AuYGe in P-6m2, hexagonal by r2SCAN → mass per unit volume 9.51 g cm⁻³, E_compound − E_competing phases 23 meV per atom, cohesive energy (E_coh) 4.70 eV atom⁻¹, N(E_F) 0.14 per eV per atom
Al4Au3LiGe in Imm2, orthorhombic by PBEsol → heat of formation -0.4 eV atom⁻¹